Calculated properties

LDA gives tungsten disulfide (P63/mmc, no. 194) a cell volume (Z = 2) of 102.5 Å³ and a volume per atom of 17.08 Å³. r2SCAN+rVV10 predicts that Bi8Ge7MoTe20 (Cm) has a unit cell volume of 2230 Å³ and a number of atoms in the cell of 72. HSE06 predicts that InN4ScY2 (Pmmm, no. 47) has a unit cell volume of 106.4 Å³ and a number of atoms in the cell of 8. r2SCAN+rVV10 predicts that ordered Mg0.5Zn1.5Ag (P6/mmm, no. 191) has a volume of the conventional unit cell (6 atoms) of 101.2 Å³. AM05 predicts that cadmium arsenide (I41/acd, no. 142) has a unit-cell volume (160 atoms) of 4067 Å³. r²SCAN predicts that AlPd (R-3, no. 148) has a cell volume (hexagonal axes, Z = 39) of 1118 Å³ and a volume per atom of 14.33 Å³. r2SCAN+rVV10 predicts that AsCs5I3K (P4/nmm, no. 129) has a volume of the unit cell (20 atoms) of 875.2 Å³. r2SCAN+D4 gives chlorine azide (Cmc21, no. 36) a volume of the unit cell of 301.8 Å³ and a number of atoms in the cell of 16.